{"compound": "Mn2OsC6As6", "space_group": "P-31m, No. 162", "method": "GGA-PBEsol", "unit cell volume (15 atoms) [Å³]": 299.4}
{"compound": "OsIn31P32", "space_group": "P-43m", "method": "r2SCANh", "unit cell volume [Å³]": 1638, "number of formula units Z": 1, "volume per atom [Å³]": 25.59}